Computed values

## double perovskite Ba2CaIrO6
hybrid DFT (HSE06) results
formation energy: -2.16 eV/atom

## InGa4As4Sb [R3m]
PET-OMAD-S (machine-learned potential) results
formation energy: -0.21 eV/atom